Computed values

r2SCAN+DMFT at 600 K with a fixed double counting predicts that Ca2Pd2Ge (Fdd2) has a magnetic ions' share of the states at the poorer edge of the gap by DMFT, taken as 0 if there is no gap or a wide band sets it of 0.00 %.
r2SCAN+DMFT at 600 K predicts that Mg4VO5 (I4/m) has a magnetic ions' share of the states at the poorer edge of the gap by DMFT, taken as 0 if there is no gap or a wide band sets it of 0.00 %.
r2SCAN+DMFT at 600 K with a fixed double counting predicts that Ca2Ti (P2/c) (double counting: fixed, bands: r2scan, kelvin: 600) has a magnetic ions' share of the states at the poorer edge of the gap by DMFT, taken as 0 if there is no gap or a wide band sets it of 0.00 %.
PBEsol+DMFT at 600 K gives V4O9 (Pnma) a magnetic ions' share of the states at the poorer edge of the gap by DMFT, taken as 0 if there is no gap or a wide band sets it of 0.00 %.
PBEsol+DMFT at 600 K with a fixed double counting gives Fe3GaGe2 (P6/mmm) a magnetic ions' share of the states at the poorer edge of the gap by DMFT, taken as 0 if there is no gap or a wide band sets it of 0.00 %.
r2SCAN+DMFT at 600 K gives Ti2MnN (P63/mmc) (double counting: following, bands: r2scan, kelvin: 600) a magnetic ions' share of the states at the poorer edge of the gap by DMFT, taken as 0 if there is no gap or a wide band sets it of 0.00 %.
PBEsol+DMFT at 600 K with a fixed double counting predicts that Fe7Rh (Im-3m) has a magnetic ions' share of the states at the poorer edge of the gap by DMFT, taken as 0 if there is no gap or a wide band sets it of 0.00 % and a mean lasting moment of the Fe atoms by DMFT of 2.11 μB.
PBEsol+DMFT at 600 K with a fixed double counting gives CoPd8 (I4/mmm) a magnetic ions' share of the states at the poorer edge of the gap by DMFT, taken as 0 if there is no gap or a wide band sets it of 0.00 %.